Calculated properties

Calculations on Ta5Al3C (space group P6_3/mcm) with r²SCAN yield a superconducting gap of 0.023 meV, a London penetration depth of 79 nm, a coherence length of 2700 nm, a Sommerfeld coefficient with phonon enhancement of 8.6 mJ/(K² mol of formula units), a states of both spins at Fermi level of 0.30 per eV per atom and a plasma energy of 2.9 eV.
Calculations on fluorite-type PtAl2 with r²SCAN yield a superconducting gap of 0.066 meV, a London penetration depth of 29 nm, a coherence length of 2400 nm, a Sommerfeld coefficient with phonon enhancement of 3.8 mJ/(K² mol of formula units), a states of both spins at Fermi level of 0.38 per eV per atom and a plasma energy of 8.2 eV.
With r²SCAN, we obtain for Nb3AlC2 (space group P6_3/mmc) a superconducting gap of 0.084 meV, a London penetration depth of 98 nm, a coherence length of 600 nm, a Sommerfeld coefficient with phonon enhancement of 5.1 mJ/(K² mol of formula units), a states of both spins at Fermi level of 0.26 per eV per atom and a plasma energy of 2.4 eV.
With r²SCAN, we obtain for Y6ScSe8 (space group Fm-3m) a superconducting gap of 0.057 meV, a London penetration depth of 56 nm, a coherence length of 1700 nm, a Sommerfeld coefficient with phonon enhancement of 20 mJ/(K² mol of formula units), a states of both spins at Fermi level of 0.39 per eV per atom and a plasma energy of 4.2 eV.
With PBEsol + spin-orbit coupling, we obtain for LaIr2 (space group Fd-3m) a superconducting gap of 0.093 meV, a London penetration depth of 110 nm, a coherence length of 370 nm, a Sommerfeld coefficient with phonon enhancement of 6.4 mJ/(K² mol of formula units), a states of both spins at Fermi level of 0.61 per eV per atom and a plasma energy of 2.3 eV.
With r²SCAN, we obtain for Zr3ZnO (space group Cmcm) a superconducting gap of 0.20 meV, a gap spread of 30 %, a London penetration depth of 70 nm, a coherence length of 250 nm, a Sommerfeld coefficient with phonon enhancement of 11 mJ/(K² mol of formula units) and a states of both spins at Fermi level of 0.60 per eV per atom.
With PBEsol + spin-orbit coupling, we obtain for Ta8Rh (space group I4/mmm) a superconducting gap of 0.11 meV, a London penetration depth of 47 nm, a coherence length of 620 nm, a Sommerfeld coefficient with phonon enhancement of 24 mJ/(K² mol of formula units), a states of both spins at Fermi level of 0.78 per eV per atom and a plasma energy of 5.1 eV.
Calculations on tetragonal GeP with r²SCAN yield a superconducting gap of 0.024 meV, a London penetration depth of 28 nm, a coherence length of 9900 nm, a Sommerfeld coefficient with phonon enhancement of 1.3 mJ/(K² mol of formula units), a states of both spins at Fermi level of 0.20 per eV per atom and a plasma energy of 8.2 eV.